- LuAgSn [P-62m]: PBEsol + SOC phonon cutoff energy 24 meV